Calculated properties

We ran LDA on AlTaO4 in P1 (Cm order with 62% unlike pairs) (remark: doubtful: it includes the strain energy of another functional's geometry) and found that its ΔE relative to the Cmc21 configuration is -60.52 meV atom⁻¹.